Within hybrid DFT (HSE06), CaInAsSe (R3m) is found to have a computed Eg^dir of 1.036 eV. Within HSE06 + SOC, free holes in Y3TaO7 (P-1) is found to have a Seebeck coefficient S at room temperature and doping concentration 1e+18 cm⁻³ of 681 μV/K, a Seebeck coefficient S at room temperature and doping concentration 1e+19 cm⁻³ of 483 μV/K, a Seebeck coefficient S at room temperature and doping concentration 1e+20 cm⁻³ of 289 μV/K and a Seebeck coefficient S at room temperature and doping concentration 1e+21 cm⁻³ of 118 μV/K. MgZn2BeO4 (I-42m) (at 300 K) was studied in DFT (r2SCAN), where its frequency ω at which the normalized cumulative κL reaches 50% equals 85 cm-1 and its frequency ω at which the normalized cumulative κL reaches 90% equals 228 cm-1. the BaIn2Se4 (010) surface (Fddd) (Se termination above In, from the bulk band edges) was studied in r2SCAN+rVV10, where its CBM depth below vacuum equals 4.35 eV. Within r2SCAN+rVV10, Na3Tl3MgCl8 (R-3m) is found to have a mean Na Bader volume of 9.2 Å³, a mean Tl Bader volume of 31.0 Å³, a mean Mg Bader volume of 5.6 Å³ and a mean Cl Bader volume of 32.7 Å³. LiMnCrO4 (Imma) was studied in r2SCAN+U, where its shear modulus G equals 77.8 GPa, its Young's modulus (Y) equals 197 GPa, its negative ratio of transverse to axial strain equals 0.27, its theoretical density equals 4.30 g cm⁻³, its bulk modulus of elasticity equals 141 GPa and its elastic anisotropy (universal index) equals 0.32. Free holes in CaO was studied in r2SCAN + SOC, where its peak relaxation-time-normalized power factor at room temperature equals 19 ×10¹⁰ W/(m K² s), its peak relaxation-time-normalized power factor at 600 K equals 55 ×10¹⁰ W/(m K² s) and its peak relaxation-time-normalized power factor at 900 K equals 93 ×10¹⁰ W/(m K² s). CaOsO3 (Pnma) was studied in DFT (r2SCAN), where its ratio of bulk to shear moduli (K/G) equals 2.64, its compressional wave velocity equals 6.10 km/s, its transverse sound velocity equals 3.06 km/s, its average elastic wave velocity vm equals 3.43 km/s, its θ_Debye equals 453 K and its minimum lattice contribution to the thermal conductivity equals 1.3 W/(m·K).